Simulation summary

1. Pt3Ni2In [P4/mmm]: MS0 (remark: another spin order may be lower) magnetic moment 2.73 μB/formula unit
2. tetragonal ThOs2Si2 [I4/mmm]: DFT-PBEsol magnetic moment 0.00 μB/formula unit
3. triclinic CuRuO3 [P-1]: DFT-r2SCAN magnetic moment per formula unit 0.07 μB
4. L21 TiAlCo2: RPBE (remark: doubtful) magnetic moment 1.00 μB per formula unit